Simulation summary

| formula | symmetry | method | result |
|---|---|---|---|
| CHf$_6$N$_5$ | C2/m, #12 | r2SCAN | electrons per atom (filled shells, Hf 5d) 2.4; band centre from the Fermi level (filled shells, Hf 5d) -4.65 eV; electrons per atom (filled shells, C 2p) 3.3; band centre from the Fermi level (filled shells, C 2p) -4.42 eV; electrons per atom (filled shells, N 2p) 4.1; band centre from the Fermi level (filled shells, N 2p) -5.71 eV |
| ZrNb4Mn5 | P4/mmm | r2SCAN | electrons per atom (filled shells, Zr 4d) 3.3; band centre from the Fermi level (filled shells, Zr 4d) -1.87 eV; electrons per atom (filled shells, Nb 4d) 4.3; band centre from the Fermi level (filled shells, Nb 4d) -2.73 eV; electrons per atom (filled shells, Mn 3d) 5.8; band centre from the Fermi level (filled shells, Mn 3d) -2.27 eV |
| B$_2$La$_3$Ni$_7$ | R-3m, #166 | r2SCAN | electrons per atom (filled shells, B 2p) 2.7; band centre from the Fermi level (filled shells, B 2p) -4.20 eV |
| Bi$_3$CuS$_6$Sr | Pmc2$_1$, #26 | r2SCAN | electrons per atom (filled shells, Bi 6s) 1.9; band centre from the valence band top (filled shells, Bi 6s) -10.73 eV; electrons per atom (filled shells, Bi 6p) 2.2; electrons per atom (filled shells, Cu 3d) 9.8; band centre from the valence band top (filled shells, Cu 3d) -1.52 eV; electrons per atom (filled shells, S 3p) 4.8 |
| stannite copper manganese tin sulfide | - | r2SCAN | electrons per atom (filled shells, Sn 5p) 2.0; electrons per atom (filled shells, S 3p) 4.8; band centre from the valence band top (filled shells, S 3p) -4.10 eV |
| BiO$_8$Pt$_3$ | P6$_3$mc, #186 | r2SCAN | electrons per atom (filled shells, O 2p) 4.8; band centre from the Fermi level (filled shells, O 2p) -4.41 eV |
| Rh2O3(II)-type chromia | - | r²SCAN+U | electrons per atom (filled shells, Cr 3d) 4.1; band centre from the valence band top (filled shells, Cr 3d) -2.10 eV; electrons per atom (filled shells, O 2p) 5.0; band centre from the valence band top (filled shells, O 2p) -3.60 eV |
| BLaMn$_2$Si$_2$ | P4/mmm, #123 | r2SCAN | electrons per atom (filled shells, La 5d) 2.4; band centre from the Fermi level (filled shells, La 5d) -3.14 eV; electrons per atom (filled shells, La 4f) 0.2; band centre from the Fermi level (filled shells, La 4f) -2.12 eV; electrons per atom (filled shells, Mn 3d) 5.7; band centre from the Fermi level (filled shells, Mn 3d) -2.86 eV |